crystal	space group	case	theory	nuclear quadrupole splitting of Au [mm/s]
AuFe4Hf	F-43m	Mössbauer hyperfine parameters of 197Au	r2SCAN	0.00
CsCl-type AuHo	-	Mössbauer hyperfine parameters of 197Au	r2SCAN	0.00